At the HSE06 level, orthorhombic Ca$_{3}$CdO$_{4}$ (Pmmm, orthorhombic) shows a calculated band gap of 3.7 eV.
At the HSE06 level, C30H28N6NiO4S2 (P-1) shows a calculated band gap of 2.9 eV.
According to HSE06, HfWSSe3 (P3m1) has a calculated band gap of 0.0 eV.
At the OFR2 level, trigonal Sr$_{2}$CaS$_{3}$ (P$\bar{3}$m1, trigonal) shows a calculated band gap of 2.5 eV.
At the PBEsol level, tetragonal CaMg$_{2}$H$_{6}$ (P4/mmm, tetragonal) (lattice parameters set to SrMg$_{2}$H$_{6}$ values) shows a calculated band gap of 2.2 eV.
According to HSE03, monoclinic SbInSe$_{3}$ (P2$_{1}$/m, monoclinic) has a calculated band gap of 0.7 eV. When SbInSe3 (α, orthorhombic) is measured, the band gap is 1.1 eV.
At the HSE06 level, MoS2-type ReN$_{2}$ shows a calculated band gap of 0.0 eV.
According to HSE06, monoclinic Ba$_{4}$Te$_{3}$Br$_{2}$ (C2/m, monoclinic) has a calculated band gap of 2.9 eV.